[DD-RSH-CAM] CaMg(AsO4)F (C2/c), O vacancy, site 8f at 0.18 0.44 0.92 (remark: further charges may be stable): (0/2+) charge transition level above the VBM = 4.64 eV, (0/2+) charge transition level below the CBM = 4.20 eV
[r2SCAN+rVV10 with HSE06 band edges] shcherbinaite (V₂O₅), chlorine replacing oxygen, site 4e at 0.25 0.1 0.49 (remark: further charges may be stable): (0/+) charge transition level above the VBM = 2.75 eV, (0/+) charge transition level below the CBM = 0.51 eV
[DFT-HSE06] orthorhombic Ca3 In1 P3 (Pnma), interstitial hydrogen atom: (−/+) charge transition level above the VBM = 1.16 eV, (−/+) charge transition level below the CBM = 0.51 eV
[DFT-HSE06] orthorhombic In1 Mg1 S4 Y1 (Imma), sulfur monovacancy, site 8h at 0 0.02 0.25 (remark: further charges may be stable): (0/2+) charge transition level above the VBM = 1.53 eV, (0/2+) charge transition level below the CBM = 0.19 eV